Calculated properties

Within DFT-r2SCAN, monoclinic Zn2Cu2Ba in No. 15 is found to have a principal component of the electric field gradient at the barium site of -6.23 ×10²¹ V/m², an electric field gradient asymmetry η at the barium nucleus of 0.50, an absolute value of eQV_zz/h at the barium nucleus of 35.6 MHz, a highest zero-field quadrupole resonance frequency of the Ba nuclei of 18.5 MHz, a principal component of the electric field gradient at the copper site of 5.16 ×10²¹ V/m² and an electric field gradient asymmetry η at the copper nucleus of 0.66.
Within DFT-HSE06, monoclinic Zn2Cd3Se3TeS in No. 8 is found to have a volume per atom of 26.8 Å3/atom.
monoclinic GaAu2Ag6 in No. 12 was studied in DFT-r2SCAN, where its avg. Im ε_inter for λ from 800 to 2500 nm equals 31.
Within DFT-r2SCAN, tetragonal Pb2Nd2Ca4CO in No. 123 (remark: 4f moments left out) is found to have a magnetic moment of 0.00 μB/atom.